Calculated properties

compound	space group	functional	r2SCAN isobaric heat capacity at 300 K [J/(mol K)]
ZrTa2C3	No. 164	r2SCAN, quasi-harmonic to first order, at constant pressure, with the electrons' part, if any	112.8